Simulation summary

Compound & Symmetry & System & Functional & Remark & Result & measured \\
\hline
triclinic MgAl$_2$TeSe$_3$ & P1, No. 1 & - & r2SCAN+rVV10 & - & Al 3p orbital occupancy per atom 1.7; Te 5s orbital occupancy per atom 1.7; barycentre of the filled part of the Te 5s band referenced to the valence band edge E$_v$ -10.30 eV; Te 5p orbital occupancy per atom 4.6; barycentre of the filled part of the Te 5p band referenced to the valence band edge E$_v$ -1.57 eV; Se 4p orbital occupancy per atom 4.8 & - \\
orthorhombic PdZn$_2$In & Cmcm, No. 63 & - & r2SCAN meta-GGA & - & heat of formation -0.28 eV/atom & - \\
trigonal Sn$_2$SiC & P3m1, No. 156 & +1% uniaxial strain along [0001] & r2SCAN meta-GGA & - & lowest zone-centre optic mode frequency (negative when imaginary) 62.16 1/cm & - \\
delafossite CoPdO2 & R-3m & - & r2SCAN meta-GGA & - & K$_0$ 229 GPa & bulk modulus = 224 GPa (delafossite, 3rd-order Birch-Murnaghan fit, high-pressure XRD) \\
yttrium disilicide (10-10) (P6/mmm) on top of lanthanum oxyorthosilicate (10-1) (P2$_1$/c) & - & - & r2SCAN+rVV10 with HSE06 band edges & this method failed a lab check: a barrier's change between two metals on one substrate & n-SBH 2.19 eV; p-SBH 4.05 eV & - \\
Mg2MoO4 & P4122 & - & r2SCAN+U shifted to the HSE06 gap & - & computed blueshift of the absorption onset from the bandgap 0.23 eV; lowest photon energy with direct absorption coefficient α$_{dir}$ ≥ 10 μm⁻¹ 3.97 eV; linear absorption coefficient (direct transitions, 589 nm) 1.1 per μm; theoretical maximum power conversion efficiency of a 0.5 μm thick solar cell from direct absorption 8.8 % & - \\
rhombohedral Li$_3$CdF$_6$ & R3, No. 146 & - & r2SCAN meta-GGA & - & net magnetization 0.11 T; spin polarization of the density of states at the Fermi level -100 % & - \\
orthorhombic KLuNiO$_3$ & Cmcm, No. 63 & - & r2SCAN+U & - & spacing between the uppermost valence band and the next one of like spin 0.11 eV & - \\